Calculated properties

Au3Sn3BiSb2 (P1) | r2SCAN meta-GGA | volume of the unit cell (9 atoms): 234.7 Å³
MnMoSi2 (P2_1) | DFT (PBE) | unit-cell volume: 106.6 Å³ | number of atoms in the cell: 8 | volume per atom: 13.33 Å³
Ca5Zr3Ge7TeO28 (P2/m) | r2SCAN meta-GGA | cell volume V (44 atoms): 479.2 Å³
Fe2Co (Fmmm) | SevenNet-0 (machine-learned potential) | cell volume V (12 atoms): 132.4 Å³
Mn5Ga2Ge (I-4m2) | HSE06 hybrid DFT (remark: not the ground state) | unit cell volume: 264.7 Å³ | number of formula units Z: 2
Mn2IrSn (F-43m) | PET-OMat-S (machine-learned potential) (remark: not the ground state) | unit-cell volume (16 atoms): 252.6 Å³
Pb2InNbO6 (Pmm2) | rev-vdW-DF2 | unit cell volume: 151.9 Å³ | number of atoms in the cell: 10
Ga4Al3As3Sb4 (R3m) | r2SCAN meta-GGA | unit-cell volume (hexagonal axes): 1111 Å³ | number of atoms in the cell: 42 | volume per atom: 26.46 Å³
YSc2AlN4 (P2/m) | r2SCAN meta-GGA | unit cell volume: 92.94 Å³ | number of atoms in the cell: 8
zinc-blende InP (F-43m) | r2SCAN meta-GGA | volume of the conventional unit cell (8 atoms): 206.1 Å³
Ga3YN4 (Amm2) | MACE-MPA-0 (machine-learned potential) | cell volume: 214.0 Å³ | number of atoms in the cell: 16
NbNi (P4/mmm) | r2SCAN meta-GGA | cell volume (Z = 1): 28.04 Å³ | volume per atom: 14.02 Å³
LiMgAuSn (F-43m) | vdW-DF-cx | unit cell volume: 297.7 Å³ | number of atoms in the cell: 16
TmAu (Cmcm) | r2SCAN meta-GGA | cell volume: 180.2 Å³ | number of formula units Z: 4
BaNi2Bi2O8 (R-3) | DFT (PBE) | unit cell volume (hexagonal axes): 666.6 Å³ | number of formula units Z: 3
CaPdAl2Ge (I4mm) | HISS | volume of the unit cell: 188.9 Å³ | number of formula units Z: 2 | volume per atom: 18.89 Å³
W4Ni (Fmmm) | r2SCAN meta-GGA | unit-cell volume (20 atoms): 298.3 Å³
DyNbO4 (C2/c) | HSE06 hybrid DFT | unit cell volume (24 atoms): 296.8 Å³ | volume per atom: 12.37 Å³
Mg3ZnO4 (Pm-3m) | DFT-LDA | conventional cell volume (8 atoms): 72.72 Å³ | volume per atom: 9.090 Å³
monoclinic TaNi3 | vdW-DF3-opt2 | volume of the conventional unit cell: 193.9 Å³ | number of formula units Z: 4 | volume per atom: 12.12 Å³
TaGaAs (C2) | MACE-MPA-0 (machine-learned potential) | cell volume (Z = 6): 288.1 Å³
Bi2Te3 (Fdd2) | DFT (PBEsol) | volume of the conventional unit cell (40 atoms): 1370 Å³
Li2TaNbO6 (R3) | DFT (PBE) | volume of the conventional unit cell (hexagonal axes): 325.2 Å³ | number of formula units Z: 3
Na (Im-3m) | DFT (PBEsol) | unit cell volume: 72.65 Å³ | number of atoms in the cell: 2